Computed values

r2SCAN+rVV10 run on Cs2PbAs2S6 (P-3m1) finished: real permittivity ε′ at 633 nm = 4.7, imaginary relative permittivity (2nk) at 633 nm = 4.3
r2SCAN run on ScLaSi4 (Pbam) finished: real permittivity ε′ at 633 nm = -7.7, imaginary relative permittivity (2nk) at 633 nm = 23
r2SCAN run on ZnIrB (P2_1/m) finished: real permittivity ε′ at 633 nm = 9.7, imaginary relative permittivity (2nk) at 633 nm = 20
r2SCAN run on Zn10Cu2Sr (Fmmm) finished: real permittivity ε′ at 633 nm = -17, imaginary relative permittivity (2nk) at 633 nm = 25
r2SCAN run on In3AuLa4 (P4/mmm) finished: real permittivity ε′ at 633 nm = -5.4, imaginary relative permittivity (2nk) at 633 nm = 25
r2SCAN run on Co4TaSc3 (Pmmm) finished: real permittivity ε′ at 633 nm = 12, imaginary relative permittivity (2nk) at 633 nm = 16
r2SCAN run on Al4NbTi5 (P4/mmm) finished: real permittivity ε′ at 633 nm = -1.9, imaginary relative permittivity (2nk) at 633 nm = 25
r2SCAN run on GaAuPd2 (Fmmm) finished: real permittivity ε′ at 633 nm = -6.2, imaginary relative permittivity (2nk) at 633 nm = 26
r2SCAN run on BiAlAu5 (P4/mmm) finished: real permittivity ε′ at 633 nm = -19, imaginary relative permittivity (2nk) at 633 nm = 14
r2SCAN run on LiIrPt2 (Cmmm) finished: real permittivity ε′ at 633 nm = -21, imaginary relative permittivity (2nk) at 633 nm = 22
r2SCAN run on Eu2SiN3 (Cmce) finished: real permittivity ε′ at 633 nm = 6.7, imaginary relative permittivity (2nk) at 633 nm = 2.9
r2SCAN+rVV10 run on AgBaS2 (P4/mmm) finished: real permittivity ε′ at 633 nm = -1.0, imaginary relative permittivity (2nk) at 633 nm = 2.4
r2SCAN run on hexagonal CaLi2 finished: real permittivity ε′ at 633 nm = -9.7, imaginary relative permittivity (2nk) at 633 nm = 1.6
r2SCAN run on AlMg4Sr5 (P4/mmm) finished: real permittivity ε′ at 633 nm = -4.0, imaginary relative permittivity (2nk) at 633 nm = 12
r2SCAN run on SnAlPd4Mn2 (R-3m) finished: real permittivity ε′ at 633 nm = -5.2, imaginary relative permittivity (2nk) at 633 nm = 7.6
r2SCAN+rVV10 run on SrCaPdZn (R3m) finished: real permittivity ε′ at 633 nm = -9.7, imaginary relative permittivity (2nk) at 633 nm = 6.1